| Formula | Symmetry | System | Method | Phonon frequency below which 50% of the heat is carried [1/cm] | Phonon frequency below which 90% of the heat is carried [1/cm] |
|---|---|---|---|---|---|
| CaMg2S3 | P-3m1 | at 300 K | r²SCAN | 127 | 237 |
| Ca2 S1 Se1 | P4/mmm | at a temperature of 600 K | r²SCAN | 76 | 155 |
| A15 V3Au | Pm-3n | at a temperature of 300 K | r²SCAN | 78 | 211 |
| F6 Mg1 Pd1 | P-31c | at a temperature of 300 K | r²SCAN | 65 | 195 |